Computed values

According to r2SCAN, Ge₄O₁₆Pd₃PtRb₈ (P4̄) has a magnetic moment per formula unit of 0.00 μB.
According to r²SCAN+U, Ba2LaUO6 (R-3) has a magnetic moment per formula unit of 0.00 μB.
At the LDA level, Cr₂InS₃Sc₆ (C2/m) (remark: not the ground state) shows a magnetic moment per formula unit of 7.75 μB.
According to r2SCAN, AuTa₃ (R3̄m) has a magnetic moment per formula unit of 0.00 μB.
At the PBEsol level, rock-salt hafnium nitride (Fm3̄m) shows a magnetic moment per formula unit of 0.00 μB.
At the PBE level, Co₂FeZn (P4/mmm) (remark: other calculations of this phase find no net moment) shows a magnetic moment per formula unit of 5.03 μB.
At the PBEsol level, IrO₃Ti (R3c) (remark: another spin order may be lower) shows a magnetic moment per formula unit of 0.87 μB.
According to r2SCAN, B₆Rh₁₂Sr (R3̄m) has a magnetic moment per formula unit of 0.00 μB.
According to r2SCAN, AuY₃ (Pnma) has a magnetic moment per formula unit of 0.5 μB.
According to PBEsol, Fe₄GeTi₃ (Im3̄m) has a magnetic moment per formula unit of 0.00 μB.
At the HSE06+D3 level, Bi2S2IBr (Pmm2) shows a magnetic moment per formula unit of 0.00 μB.
At the HSE06 level, NaS₃ScYb (C2/m) shows a magnetic moment per formula unit of 0.00 μB.
According to r²SCANh, AuCd₁₆Ge₈P₃₁Si₈ (P1) has a magnetic moment per formula unit of 0.00 μB.
According to r2SCAN, Ba₅MoO₁₂Si₂ (C2) has a magnetic moment per formula unit of 0.00 μB.
At the r²SCAN+rVV10 level, zinc-blende HgSe (F-43m) shows a magnetic moment per formula unit of 0.00 μB.
At the HSE06 level, Fe₃MnNi₁₂ (P4/mmm) (remark: another spin order may be lower) shows a magnetic moment per formula unit of 23.70 μB.
At the PBEsol level, AlB2-type gadolinium diboride shows a magnetic moment per formula unit of 7.20 μB.
According to PBEsol, Al₅FeV₂ (Cmmm) (remark: another spin order may be lower) has a magnetic moment per formula unit of 4.33 μB.
According to r2SCAN, Bi₂Li₃NpSe₆ (C2/m) has a magnetic moment per formula unit of 0.00 μB.
According to r²SCAN+U, O₇Sr₂U₂ (Pm) has a magnetic moment per formula unit of 0.00 μB.
According to r2SCAN, FeMoV₆ (P4/mmm) has a magnetic moment per formula unit of 0.00 μB.
According to r²SCANh, 2H-CuAlO2 (P63/mmc) has a magnetic moment per formula unit of 0.00 μB.
According to r2SCAN, CoNi₃Pd₃ (R3m) (remark: another spin order may be lower) has a magnetic moment per formula unit of 5.40 μB.
At the r2SCAN level, FeNi₄Y (F4̄3m) (remark: another spin order may be lower) shows a magnetic moment per formula unit of 4.60 μB.